2H-tin disulfide, P_S by hybrid DFT (HSE06) (remark: further charges may be stable) → ε(-1/+3) − Ev 1.33 eV, Ec − ε(-1/+3) 0.98 eV
wurtzite AlAs (space group P63mc), Ge on As's site by r2SCAN with HSE06 band edges → acceptor ionization energy (-1/0) 0.23 eV, Ec − ε(-1/0) 2.17 eV
SbPS4 (space group P-1), Co on Sb's site, site 2i at 0.41 0.48 0.84 by r2SCAN+rVV10 with HSE06 band edges (remark: further charges may be stable) → acceptor ionization energy (-1/0) 1.18 eV, Ec − ε(-1/0) 1.56 eV
La₃YO₆ (space group R3̄, #148), La_Y, Wyck. 3b, frac. coords. 0 0 0.5 by DD-RSH-CAM → acceptor ionization energy (-1/0) 5.99 eV, Ec − ε(-1/0) 0.71 eV, ε(-2/-1) − Ev 6.37 eV, Ec − ε(-2/-1) 0.33 eV
Mg₂P₂Se₆ (space group R3̄, #148), V_P by r2SCAN+rVV10 with HSE06 band edges → ε(0/+1) − Ev 1.69 eV, donor ionization energy (0/+1) 1.31 eV, acceptor ionization energy (-1/0) 1.94 eV, Ec − ε(-1/0) 1.07 eV, ε(-3/-1) − Ev 2.29 eV, Ec − ε(-3/-1) 0.72 eV
chalcopyrite copper aluminum disulfide (space group I4̄2d, #122), F_S by hybrid DFT (HSE06) → ε(-1/+1) − Ev 2.14 eV, Ec − ε(-1/+1) 1.02 eV
silver copper sulfide (space group Pnma, #62), V_Ag by hybrid DFT (HSE06) → acceptor ionization energy (-1/0) 0.03 eV, Ec − ε(-1/0) 1.19 eV
ZnAlAsSe (space group R3m, #160), Se_As by r2SCAN with HSE06 band edges → ε(0/+1) − Ev 2.40 eV, donor ionization energy (0/+1) 0.02 eV
MgHg2S3 (space group Cmc21), Al on Mg's site by r2SCAN+rVV10 with HSE06 band edges → ε(0/+1) − Ev 1.74 eV, donor ionization energy (0/+1) 0.01 eV
wurtzite aluminum nitride, Si_Al–O_N center by DFT (r2SCAN) (remark: at or just beyond a band edge in HSE06) → ε(-2/-1) − Ev 5.17 eV
GaAl₃O₆ (space group R3̄, #148), Hᵢ by DD-RSH-CAM → ε(-1/+1) − Ev 6.41 eV, Ec − ε(-1/+1) 2.31 eV
rutile GeO2 (space group P42/mnm), N on O's site next to a vacancy of O by PBE0 (remark: N_O–v_O(+4) may not be converged) → ε(+2/+4) − Ev 0.55 eV
AlGeO₃ (space group P3̄1m, #162), F_O by r2SCAN with HSE06 band edges (remark: further charges may be stable) → ε(-1/+1) − Ev 3.30 eV, Ec − ε(-1/+1) 1.73 eV
Sr₂SiS₄ (space group P2₁/m, #11), V_S, Wyckoff 4f, x = 0.01, y = 0.5, z = 0.74 by DD-RSH-CAM (remark: further charges may be stable; By its imaginary polar vibration the perfect crystal would distort at 0 K, and these numbers are for the undistorted form) → ε(0/+2) − Ev 2.42 eV, Ec − ε(0/+2) 2.37 eV
low clinoenstatite magnesium metasilicate, Si_Mg, Wyckoff position 4e at (0.24, 0.01, 0.46) by hybrid DFT (HSE06) (remark: further charges may be stable) → ε(+1/+2) − Ev 4.09 eV, Ec − ε(+1/+2) 2.65 eV, ε(0/+1) − Ev 4.42 eV, donor ionization energy (0/+1) 2.31 eV
Y₄Hf₃O₁₂ (space group P1̄, #2), N_O, Wyck. 2i, x/a = 0.48, y/b = 0.12, z/c = 0.41 by hybrid DFT (HSE06) → ε(+2/+3) − Ev 0.93 eV, Ec − ε(+2/+3) 5.18 eV, acceptor ionization energy (-1/0) 2.21 eV, Ec − ε(-1/0) 3.91 eV
monoclinic hafnium oxide, Ta_Hf–Sr_Hf center by hybrid DFT (HSE06) (remark: the host may rearrange around Sr_Hf–Ta_Hf(+1)) → ε(0/+1) − Ev 0.62 eV
AlAs2K3 (space group P-1, No. 2), K-site Tm, 2i site at (0.46, 0.42, 0.31) by r2SCAN+rVV10 with HSE06 band edges (remark: further charges may be stable; 4f levels left out) → ε(+1/+2) − Ev 0.64 eV, Ec − ε(+1/+2) 0.52 eV, ε(0/+1) − Ev 0.89 eV, donor ionization energy (0/+1) 0.27 eV
BABF (space group P6̄2c, #190), Si_Al by DD-RSH-CAM → ε(-1/+1) − Ev 8.38 eV, Ec − ε(-1/+1) 2.57 eV, ε(-2/-1) − Ev 9.16 eV, Ec − ε(-2/-1) 1.79 eV
BeGeN2 (space group Pna21), Cr on Ge's site by hybrid DFT (HSE06) → ε(+1/+2) − Ev 0.03 eV, Ec − ε(+1/+2) 5.00 eV, ε(0/+1) − Ev 0.73 eV, donor ionization energy (0/+1) 4.30 eV, acceptor ionization energy (-1/0) 3.06 eV, Ec − ε(-1/0) 1.96 eV
orthorhombic lanthanum scandate (space group Pnma, #62), V_La by r2SCAN with HSE06 band edges → ε(+2/+3) − Ev 0.15 eV, Ec − ε(+2/+3) 5.70 eV, ε(+1/+2) − Ev 0.77 eV, Ec − ε(+1/+2) 5.08 eV, ε(-2/+1) − Ev 1.16 eV, Ec − ε(-2/+1) 4.69 eV
amorphous InGaZnO4, Co on Ga's site, mean over sites by hybrid DFT (HSE06) (remark: this method failed its lab check; a learned potential made the glass) → ε(0/+1) − Ev 0.76 eV, donor ionization energy (0/+1) 1.93 eV, acceptor ionization energy (-1/0) 2.20 eV, Ec − ε(-1/0) 0.49 eV
orthorhombic dicalcium silicide (space group Pnma, #62), Na_Ca, on the 4c site with fractional coordinates (0.02, 0.25, 0.18) by hybrid DFT (HSE06) → acceptor ionization energy (-1/0) 0.01 eV, Ec − ε(-1/0) 0.70 eV
Rb₂AgNbS₄ (space group Fddd, #70), Nb_Ag by r2SCAN+rVV10 with HSE06 band edges → ε(0/+1) − Ev 1.28 eV, donor ionization energy (0/+1) 1.85 eV, acceptor ionization energy (-1/0) 2.91 eV, Ec − ε(-1/0) 0.22 eV
monoclinic zirconia (space group P2₁/c, #14), Oᵢ–Cl_O center by PBE0 → ε(-1/+1) − Ev 2.50 eV, ε(-2/-1) − Ev 5.50 eV
Mg₃Al₂Si₃O₁₂ (space group Ia3̄d, #230), V_O by hybrid DFT (HSE06) (remark: further charges may be stable) → ε(0/+2) − Ev 3.90 eV, Ec − ε(0/+2) 3.16 eV
cubic calcium fluoride, Fᵢ–Y_Ca center by DFT (r2SCAN) → ε(0/+1) − Ev 0.40 eV
AgMg₂InS₄ (space group I4̄2m, #121), V_S by DD-RSH-CAM (remark: further charges may be stable) → ε(0/+2) − Ev 1.78 eV, Ec − ε(0/+2) 1.84 eV
wurtzite GaN (space group P63mc), Mn on Ga's site next to interstitial H by DFT (r2SCAN) (remark: at or just beyond a band edge in HSE06) → acceptor ionization energy (-1/0) 2.35 eV
barium hydroxybromide (space group Pnma, #62), V_H by hybrid DFT (HSE06) → ε(0/+1) − Ev 0.57 eV, donor ionization energy (0/+1) 5.17 eV, acceptor ionization energy (-1/0) 2.29 eV, Ec − ε(-1/0) 3.46 eV
Ge₄Se₉ (space group Pca2₁, #29), Hᵢ by r2SCAN+rVV10 with HSE06 band edges → ε(-1/+1) − Ev 1.38 eV, Ec − ε(-1/+1) 0.90 eV
Mg₄ZnSe₅ (space group R3m, #160), Li_Zn by r2SCAN+rVV10 with HSE06 band edges (remark: further charges may be stable) → acceptor ionization energy (-1/0) 0.85 eV, Ec − ε(-1/0) 2.20 eV